Computed values

Within r2SCAN+U, Na2TlCrF8 (Cmmm) is found to have a mean Bader charge (Na) of 0.91 e, a mean Bader charge (Tl) of 1.93 e, a mean Bader charge (Cr) of 2.07 e and a mean Bader charge (F) of -0.73 e.
PtRh$_{6}$V (P4/mmm, tetragonal) was studied in r²SCAN, where its mean Bader charge (V) equals 1.29 e, its mean Bader charge (Rh) equals -0.16 e and its mean Bader charge (Pt) equals -0.33 e.
Within r²SCAN, Fe$_{12}$Gd$_{2}$P$_{7}$ (Pm, monoclinic) is found to have a mean Bader charge (Gd) of 1.52 e, a mean Bader charge (Fe) of 0.40 e and a mean Bader charge (P) of -1.11 e.
Zn$_{9}$Cu$_{2}$La$_{3}$ (Immm, orthorhombic) was studied in r²SCAN, where its mean Bader charge (La) equals 1.36 e, its mean Bader charge (Cu) equals -0.37 e and its mean Bader charge (Zn) equals -0.37 e.
Within r²SCAN, CrSc$_{3}$C$_{3}$ (Cmcm, orthorhombic) is found to have a mean Bader charge (Sc) of 1.70 e, a mean Bader charge (Cr) of 0.62 e and a mean Bader charge (C) of -1.90 e.
PdRuSc$_{4}$ (P4/mmm, tetragonal) was studied in r²SCAN, where its mean Bader charge (Sc) equals 1.12 e, its mean Bader charge (Ru) equals -2.34 e and its mean Bader charge (Pd) equals -2.14 e.
Within r2SCAN+U, MgCoSi2O6 (Pbca) is found to have a mean Bader charge (Mg) of 1.77 e, a mean Bader charge (Co) of 1.43 e, a mean Bader charge (Si) of 3.32 e and a mean Bader charge (O) of -1.64 e.
Within r²SCAN, Pd$_{2}$Ca$_{5}$Ge (I4/mcm, tetragonal) is found to have a mean Bader charge (Ca) of 1.27 e, a mean Bader charge (Pd) of -1.86 e and a mean Bader charge (Ge) of -2.57 e.
PtPdNb$_{14}$ (Cmmm, orthorhombic) was studied in r²SCAN, where its mean Bader charge (Nb) equals 0.21 e, its mean Bader charge (Pd) equals -1.24 e and its mean Bader charge (Pt) equals -1.77 e.
AgSrTeF (P4/nmm, tetragonal) was studied in r²SCAN, where its mean Bader charge (Ag) equals 0.15 e, its mean Bader charge (Sr) equals 1.62 e, its mean Bader charge (Te) equals -0.90 e and its mean Bader charge (F) equals -0.88 e.
Within r²SCAN, InPt$_{6}$Pd (P4/mmm, tetragonal) is found to have a mean Bader charge (Pd) of 0.17 e, a mean Bader charge (Pt) of -0.22 e and a mean Bader charge (In) of 1.17 e.
FeGdON (Pca2$_{1}$, orthorhombic) was studied in r²SCAN, where its mean Bader charge (Gd) equals 2.04 e, its mean Bader charge (Fe) equals 0.90 e, its mean Bader charge (O) equals -1.37 e and its mean Bader charge (N) equals -1.57 e.
Within r²SCAN, CoCu2Al3 (P4/mmm) is found to have a mean Bader charge (Co) of -2.22 e, a mean Bader charge (Cu) of -1.42 e and a mean Bader charge (Al) of 1.69 e.
LiK$_{5}$Br$_{6}$ (C2/m, monoclinic) was studied in r2SCAN+rVV10, where its mean Bader charge (K) equals 0.83 e, its mean Bader charge (Li) equals 0.93 e and its mean Bader charge (Br) equals -0.85 e.
ZnRuNiTi (Pmmm, orthorhombic) was studied in r²SCAN, where its mean Bader charge (Ti) equals 1.42 e, its mean Bader charge (Ni) equals -0.56 e, its mean Bader charge (Ru) equals -0.95 e and its mean Bader charge (Zn) equals 0.09 e.
Within r²SCAN, Mg$_{7}$Ba$_{6}$F$_{26}$ (Immm, orthorhombic) is found to have a mean Bader charge (Ba) of 1.74 e, a mean Bader charge (Mg) of 1.79 e and a mean Bader charge (F) of -0.88 e.